[DFT-HSE06] zincite (zinc oxide), S–vacancy complex (S_O–V_Zn) (remark: S_O–v_Zn(+4) can rearrange into a lower defect; S_O–v_Zn(+4) may not be converged; S_O–v_Zn can rearrange into a lower defect; shallow levels aren't counted): most positive stable charge state = 4 e
[DFT-HSE06] ordered Hf0.5Zr0.5O2 [Pc], oxygen divacancy (V_O–V_O), ordered mixed crystal (remark: shallow levels aren't counted): most positive stable charge state = 4 e, lowest stable net charge = -4 e
[DFT-HSE06] corundum (alumina), Ge–Hf complex (Ge_Al–Hf_Al) (remark: shallow levels aren't counted): most positive stable charge state = 2 e
[DFT-HSE06] α-calcium fluoride, Y–vacancy complex (Y_Ca–V_Ca) (remark: the host may rearrange around Y_Ca–v_Ca(+1); shallow levels aren't counted): most positive stable charge state = 1 e
[DFT-HSE06] polar orthorhombic hafnium oxide [Pca21], vacancy–H complex (V_O–H_i) (remark: shallow levels aren't counted): most positive stable charge state = 3 e, lowest stable net charge = -3 e
[DFT-HSE06] rutile (titanium dioxide), Ga–H complex (Ga_Ti–H_i) (remark: sensitive to the host's soft mode; shallow levels aren't counted): most positive stable charge state = 0 e, lowest stable net charge = -1 e
[DFT-HSE06] sinoite (disilicon dinitride oxide), F–vacancy complex (F_O–V_N) (remark: F_O–v_N can rearrange into a lower defect; shallow levels aren't counted): most positive stable charge state = 2 e, lowest stable net charge = -2 e
[DFT-HSE06] InGaZnO4 (IGZO) [P2/m], F–H complex (F_i–H_i), ordered mixed crystal (remark: F_i–H_i(+2) is lower with its parts further apart; the host may rearrange around F_i–H_i(+2); shallow levels aren't counted): most positive stable charge state = 2 e